Computed values

| Crystal | Symmetry | Case | Theory | net magnetization [μB/atom] |
|---|---|---|---|---|
| cubic Mn4FeRu3Ni4Ga4 | P-43m | uniaxial strain ε = +0.75% along [111] | DFT-PBEsol | 1.00 |